When delta-HfN is calculated with r²SCAN, the volume of the unit cell (Z = 4) is 92.68 Å³. We ran r²SCAN on molybdenum manganese arsenide (MoMnAs) (F-43m) and found that its volume of the unit cell (Z = 4) is 176.4 Å³ and its volume per atom is 14.70 Å³. We ran PBEsol on the Ti-Pd compound TiPd (P4/nmm) and found that its volume of the unit cell (Z = 2) is 61.15 Å³ and its volume per atom is 15.29 Å³. We ran PET-OMAD-S+D3(BJ) (machine-learned potential) on ordered InTe0.5Se0.5 (P-6m2) and found that its volume of the unit cell (8 atoms) is 239.0 Å³. We ran r²SCAN on Al4PSbAs2 (I-4) and found that its volume of the unit cell is 379.8 Å³ and its number of formula units Z is 2. We ran r2SCAN+rVV10 on BiGeRuO7 (P21) and found that its volume of the unit cell (20 atoms) is 275.6 Å³. When SnSiO4 (Pmn21) is calculated with MACE-MPA-0 (machine-learned potential), the volume of the unit cell is 122.7 Å³, the number of formula units Z is 2 and the volume per atom is 10.23 Å³. When the Ta-Ti-Ru compound TaTiRu2 (Pmma) is calculated with PET-MAD-S 1.6 (machine-learned potential), the volume of the unit cell is 123.2 Å³, the number of atoms in the cell is 8 and the volume per atom is 15.40 Å³. When theta-Al2Cu (I4/mcm) is calculated with PBEsol, the volume of the unit cell is 174.6 Å³ and the number of formula units Z is 4. We ran PBE+D3 on CuAu-ordered InGaP2 (P-4m2) and found that its volume of the unit cell is 93.06 Å³ and its number of formula units Z is 1. When barium titanium oxide (BaTiO3) (Amm2) is calculated with r2SCAN+rVV10, the volume of the unit cell is 128.3 Å³, the number of atoms in the cell is 10 and the volume per atom is 12.83 Å³. We ran PET-OMAD-S (machine-learned potential) on barium rhenium hydride (BaReH9) (P63/mmc) and found that its volume of the unit cell (Z = 2) is 218.0 Å³ and its volume per atom is 9.911 Å³. We ran MACE-MPA-0 (machine-learned potential) on iron boride (FeB) (Pnma) and found that its volume of the unit cell is 62.46 Å³ and its number of formula units Z is 4. We ran PBE on vanadium tungsten nitride (VWN2) (P-3m1) and found that its volume of the unit cell (4 atoms) is 37.90 Å³. When the Hf-Sc-Ru-Ga compound Hf3Sc3Ru4Ga2 (I4/mmm) is calculated with PBEsol, the volume of the unit cell (Z = 2) is 402.8 Å³. We ran PBEsol on the Lu-Y-Fe-Co compound LuY2FeCo8 (R3m) and found that its volume of the unit cell (hexagonal axes, Z = 3) is 493.9 Å³. When the Co-Ru compound CoRu (Pm-3m) is calculated with PBE, the volume of the unit cell is 25.11 Å³ and the number of formula units Z is 1. When BrF (Cmc21) is calculated with r2SCAN+rVV10, the volume of the unit cell (Z = 4) is 178.8 Å³. We ran r²SCAN on potassium sulfide (KS8) (I4/mmm) and found that its volume of the unit cell is 541.0 Å³, its number of atoms in the cell is 18 and its volume per atom is 30.06 Å³. We ran SCAN+rVV10 on MgHfAu2 (Fm-3m) and found that its volume of the unit cell (16 atoms) is 282.0 Å³. We ran r2SCAN+rVV10 on copper tantalum selenide (CuTa4Se8) (F-43m) and found that its volume of the unit cell (52 atoms) is 1101 Å³. When SbInF6 (R-3) is calculated with PET-OMat-S (machine-learned potential), the volume of the unit cell (hexagonal axes) is 441.0 Å³, the number of formula units Z is 3 and the volume per atom is 18.38 Å³. When the Ti-W-Al compound Ti3WAl2 (P-3m1) is calculated with HSE06, the volume of the unit cell (Z = 1) is 94.84 Å³. We ran PBEsol on Sr4TiGeO8 (Cmmm) and found that its volume of the unit cell is 367.7 Å³ and its number of formula units Z is 2. We ran r²SCAN on the La-Ag-Sn compound La2Ag2Sn3 (Cmcm) and found that its volume of the unit cell (Z = 4) is 739.2 Å³. When RuPt2 (P-3m1) is calculated with LAK, the volume of the unit cell (3 atoms) is 46.10 Å³. We ran PBE on the Ti-Nb compound Ti3Nb (Amm2) and found that its volume of the unit cell (8 atoms) is 140.5 Å³. When potassium sodium titanium fluoride (KNaTiF6) (P63mc) is calculated with r²SCAN, the volume of the unit cell (18 atoms) is 309.2 Å³. We ran HSE06 on La2Ni2O3N (Fmmm) and found that its volume of the unit cell (Z = 4) is 417.9 Å³ and its volume per atom is 13.06 Å³. When MnPt3Ni4 (P4/mmm) is calculated with PET-OMat-S (machine-learned potential) (remark: not the ground state), the volume of the unit cell is 104.2 Å³, the number of formula units Z is 1 and the volume per atom is 13.03 Å³. We ran vdW-DF3-opt2 on C15 CePt2 and found that its volume of the unit cell (24 atoms) is 458.9 Å³. When BaSnS3 (R-3c) is calculated with HSE06, the volume of the unit cell (hexagonal axes, 30 atoms) is 753.5 Å³.